First-principles data

## Nd2AuZnSi2 in P-6m2
HSE06 hybrid DFT results
volume of the conventional unit cell (6 atoms): 138.6 Å³

## Pd5MgAs in P4/mmm
DFT (PBEsol) results
volume of the conventional unit cell: 108.0 Å³
number of formula units Z: 1

## GdRb4Cs3O5 in P1
r2SCAN meta-GGA results
volume of the conventional unit cell: 346.8 Å³
number of formula units Z: 1

## AgPtSc in I4mm
DFT-LDA results
volume of the conventional unit cell: 100.7 Å³
number of formula units Z: 2

## half-Heusler BiPdDy
r2SCAN meta-GGA results
volume of the conventional unit cell (12 atoms): 296.5 Å³
volume per atom: 24.71 Å³

## Cs2TeBrF6 in Fm-3m
PET-MAD-S 1.6 (machine-learned potential) results
volume of the conventional unit cell (Z = 4): 1002 Å³

## IrFe2Mn3Si6 in C2/m
HSE12s results
volume of the conventional unit cell (Z = 2): 253.3 Å³
volume per atom: 10.55 Å³

## WScBa2O6 in R-3m
r2SCAN+U results
volume of the conventional unit cell (hexagonal axes): 413.7 Å³
number of formula units Z: 3